formula  symmetry  theory  result
Y<sub>4</sub>Au<sub>2</sub>Zn  R-3m  r2SCAN  unscreened Drude plasma energy 2.29 eV; unscreened plasma energy (minimum over polarisation directions) 2.14 eV; lowest bulk plasmon energy 12.14 eV; plasmonic quality factor −ε<sub>1</sub>/ε<sub>2</sub> at 633 nm 0.44; solar-weighted absorptance of an optically thick sample 45 %; VLT (10 nm film) 46 %
KYFeCl6  C2  r²SCAN+U+rVV10  θ<sub>CW</sub> -0.74 K